First-principles data

According to r²SCAN, LuAlO3 [R3c] has a density of 8.30 g/cm³ and a cohesive energy of 6.85 eV/atom. Measurements on LuAlO3 (perovskite, Pnma) find a density of 8.3 g/cm³ (single crystal, Ce-activated).
According to r²SCAN, Mn5Ga8 [I4/mmm] has a density of 6.77 g/cm³ and a cohesive energy of 3.13 eV/atom.
At the r2SCAN+rVV10 level, Ca3Tl [Fm-3m] shows a density of 4.21 g/cm³, a cohesive energy of 2.46 eV/atom and a states at Fermi level of 0.783 per eV per atom.
According to r2SCAN+rVV10, SrS2 [I4/mcm] has a density of 3.55 g/cm³, an energy above competing phases of 4 meV/atom and a cohesive energy of 4.35 eV/atom.
According to r²SCAN, UPtGe [I4_1md] has a density of 13.14 g/cm³, an energy above competing phases of 54 meV/atom, a cohesive energy of 5.82 eV/atom and a states at Fermi level of 0.64 per eV per atom.
At the GGA-PBE level, CaRu6B4 [P-6m2] shows a density of 8.84 g/cm³, an energy above competing phases of 203 meV/atom, a cohesive energy of 6.22 eV/atom and a states at Fermi level of 0.73 per eV per atom.
According to r2SCAN+rVV10, AgInSnSe4 [I-4] has a density of 5.49 g/cm³, an energy above competing phases of 16 meV/atom and a cohesive energy of 3.33 eV/atom.
At the r²SCAN level, ScRu3C [Pm-3m] shows a density of 8.96 g/cm³, an energy above competing phases of -8 meV/atom, a cohesive energy of 6.41 eV/atom and a states at Fermi level of 0.46 per eV per atom.